[r2SCAN] La2Fe2S5 (space group Cmc2_1, No. 36): total magnetic moment per formula unit = 0.00 μB
[r2SCAN] Ca5LaCu16Al7 (space group Cm): magnetic moment = 0.00 μB/formula unit